## GeO₄Sn (space group Cmmm, #65)
PBEsol results
unit cell volume: 129.4 Å³
number of atoms in the cell: 12

## N₆Ta₃Y (space group P6₃/m, #176)
r2SCAN results
unit cell volume (20 atoms): 256.0 Å³
volume per atom: 12.80 Å³

## corundum-type vanadium sesquioxide
CHGNet 0.3.0 (machine-learned potential) results
unit cell volume (hexagonal axes, 30 atoms): 322.6 Å³

## B20 cobalt monosilicide
PBE results
unit cell volume (8 atoms): 86.91 Å³
volume per atom: 10.86 Å³

## CdGe₂O₄Pt (space group Cm, #8)
rev-vdW-DF2 results
unit cell volume: 214.3 Å³
number of formula units Z: 2
volume per atom: 13.39 Å³

## Cu₂OSe (space group P3m1, #156)
PBEsol results
unit cell volume: 176.1 Å³
number of formula units Z: 3

## K8Ag2MoS8 (space group P2/c)
r2SCAN results
unit cell volume: 1288 Å³
number of formula units Z: 2

## La₂O₆ScY (space group Amm2, #38)
revPBE results
unit cell volume (Z = 2): 311.5 Å³
volume per atom: 15.57 Å³

## Cr₄GeO₁₈Ti₅ (space group P1̄, #2)
r²SCAN+U results
unit cell volume (28 atoms): 284.5 Å³

## CaO₈Tc₂ (space group P3̄m1, #164)
vdW-DF2 results
unit cell volume (Z = 1): 191.4 Å³
volume per atom: 17.40 Å³

## Cu₃LuS₃ (space group R3̄, #148)
r2SCAN results
unit cell volume (hexagonal axes, 42 atoms): 712.3 Å³

## AlGa₂N₃ (space group P6₃mc, #186)
AM05 results
unit cell volume (Z = 2): 132.6 Å³

## CGe₂Pt₃Ti₃ (space group I4̄m2, #119)
PBEsol results
unit cell volume (18 atoms): 291.6 Å³
volume per atom: 16.20 Å³

## vanadium(III) oxyfluoride (space group Pna2₁, #33)
r²SCAN+rVV10 results
unit cell volume: 127.2 Å³
number of atoms in the cell: 12

## Al₁₀Ga₄O₃₂Sr₁₂Te (space group I4̄, #82)
r2SCAN results
unit cell volume (118 atoms): 1929 Å³
volume per atom: 16.35 Å³

## tungsten trisulfide (space group P4/nmm, #129)
PBEsol results
unit cell volume (8 atoms): 233.6 Å³
volume per atom: 29.20 Å³

## AuFrMgS₂ (space group Cmme, #67)
r²SCAN+rVV10 results
unit cell volume (20 atoms): 544.2 Å³

## TaNb2Si3Ge3 (space group C2)
HSE06 results
unit cell volume (18 atoms): 273.1 Å³
volume per atom: 15.17 Å³

## SnPtO4 (space group Cmmm)
SevenNet-0 (machine-learned potential) results
unit cell volume (12 atoms): 146.7 Å³

## Zr2Ti3GaSn3 (space group P63/mcm)
r2SCAN results
unit cell volume (18 atoms): 351.5 Å³

## Al₂CaO₇Sb₂ (space group R32, #155)
HSEsol results
unit cell volume (hexagonal axes): 533.5 Å³
number of atoms in the cell: 36
volume per atom: 14.82 Å³

## Na5NCl2 (space group R-3m)
optB88-vdW results
unit cell volume (hexagonal axes, 24 atoms): 509.7 Å³

## AlFe₂W (space group Fm3̄m, #225)
PBEsol results
unit cell volume (16 atoms): 194.1 Å³
volume per atom: 12.13 Å³

## Te₈Ti₃Zr (space group R3̄m, #166)
r²SCAN+rVV10 results
unit cell volume (hexagonal axes): 1052 Å³
number of atoms in the cell: 36
volume per atom: 29.23 Å³